Formula, Theory, Result
1L-MoSeTe/1L-WSTe, r²SCAN+rVV10, interlayer binding energy 17.77 meV/Å²; separation between the two sheets 3.991 Å; interfacial dipole shift 0.029 eV
1L-MoSi2N4/1L-HfSe3, r²SCAN+rVV10, interlayer binding energy 18.36 meV/Å²; separation between the two sheets 3.417 Å; interfacial dipole shift -0.085 eV
1L-SnO/1L-SnS2, r²SCAN+rVV10, interlayer binding energy 10.6 meV/Å²; separation between the two sheets 3.87 Å; interfacial dipole shift -0.0688 eV
1L-GaS/1L-ZrNBr, r²SCAN+rVV10, interlayer binding energy 13.13 meV/Å²; separation between the two sheets 3.534 Å; interfacial dipole shift 0.027 eV
MoTeSe on MoTe2, r²SCAN+rVV10, interlayer binding energy 17.4 meV/Å²; separation between the two sheets 3.68 Å; interfacial dipole shift 0.107 eV
1L-GeI2/1L-WSe2, r²SCAN+rVV10, interlayer binding energy 13.1 meV/Å²; separation between the two sheets 3.67 Å; interfacial dipole shift -0.0395 eV
1L-PtSSe/1L-PdSe2, r²SCAN+rVV10, interlayer binding energy 15.3 meV/Å²; separation between the two sheets 3.30 Å; interfacial dipole shift 0.00614 eV
WTe2 on Mo0.75W0.25Te2, r²SCAN+rVV10, interlayer binding energy 17.20 meV/Å²; separation between the two sheets 3.899 Å